Simulation summary

hexagonal LaSeF (space group P63/mmc, no. 194), S_F, in the growth that favours it most; r2SCAN with HSE06 band edges; formation energy with Fermi level at valence band top (charge +3) 0.10 eV; formation energy with Fermi level at valence band top (charge +2) 0.26 eV; formation energy with Fermi level at valence band top (charge +1) 0.60 eV; formation energy with Fermi level at valence band top (charge -1) 3.22 eV
marcasite FeTe2, H_i, in the growth that favours it most; r2SCAN with HSE06 band edges; formation energy with Fermi level at valence band top (charge +1) 1.25 eV; formation energy with Fermi level at valence band top (charge -1) 2.88 eV
monoclinic Hf3SnO8 (space group P2, no. 3), Al_Sn, in the growth that favours it most; r2SCAN with HSE06 band edges; formation energy with Fermi level at valence band top (charge 0) 2.00 eV; formation energy with Fermi level at valence band top (charge -1) 3.45 eV
Sr4Bi2O9 (space group P21/c), O vacancy, site 4e at 0.09 0.21 0.55, in equilibrium with the phases into which the crystal would decompose; r2SCAN with HSE06 band edges; formation energy with Fermi level at valence band top (charge +2) -2.52 eV